DFT results

Within r²SCAN, CdHg4S2Se3 [Imm2, #44] is found to have a volume of the conventional unit cell of 561.8 Å³, a number of formula units Z of 2 and a volume per atom of 28.09 Å³.

Within r²SCAN, KReO4 [I41/amd] is found to have a volume of the conventional unit cell of 463.4 Å³, a number of atoms in the cell of 24 and a volume per atom of 19.31 Å³.

Ru2Rh [Cmcm] was studied in GGA-PBEsol, where its volume of the unit cell (12 atoms) equals 160.3 Å³.

the thallium titanium sulfide Tl2TiS3 [P21/m, #11] was studied in r2SCAN+rVV10, where its unit-cell volume (12 atoms) equals 278.8 Å³ and its volume per atom equals 23.23 Å³.